Calculated properties

Within r2SCAN, Ca3Ir4Si4 (I-43m) is found to have a volume of the unit cell of 408.8 Å³, a number of formula units Z of 2 and a volume per atom of 18.58 Å³.
Cd8S5Se3 (Pm) was studied in PET-MAD-S 1.6 (machine-learned potential), where its volume of the unit cell (16 atoms) equals 425.3 Å³.
TaNi2Cu (Pmmm) was studied in EAM (force field) (remark: doubtful: it relaxed to a cell whose proportions differ from the given one's by over 8%), where its volume of the unit cell (Z = 1) equals 49.16 Å³.
Within r2SCAN, Li4MgPt2In (P-4m2) is found to have a volume of the unit cell of 124.1 Å³, a number of atoms in the cell of 8 and a volume per atom of 15.51 Å³.
Within r2SCAN, As₄Ni₆Sc (P6̄m2, No. 187) is found to have a volume of the unit cell (11 atoms) of 146.3 Å³.
Within SevenNet-0 (machine-learned potential), AsCuEu (P4/nmm, No. 129) is found to have a volume of the unit cell of 126.0 Å³ and a number of atoms in the cell of 6.
Within PET-OMat-S (machine-learned potential), GeSc₃Sn (Pm3̄m, No. 221) is found to have a volume of the unit cell (5 atoms) of 126.7 Å³.
romarchite (OSn) was studied in PBE+D3(BJ), where its volume of the unit cell (Z = 2) equals 69.90 Å³ and its volume per atom equals 17.48 Å³.
IrGe (Pnma) was studied in PBEsol, where its volume of the unit cell equals 123.4 Å³ and its number of atoms in the cell equals 8.
Within PBEsol+SOC, AlGa₃Sb₄ (P4̄3m, No. 215) is found to have a volume of the unit cell (8 atoms) of 230.3 Å³.
Fe₂LiP₂ (I4/mmm, No. 139) was studied in r2SCAN, where its volume of the unit cell equals 126.0 Å³ and its number of formula units Z equals 2.
HfO₄Si (Cmmm, No. 65) was studied in CHGNet 0.3.0 (machine-learned potential), where its volume of the unit cell (12 atoms) equals 123.4 Å³.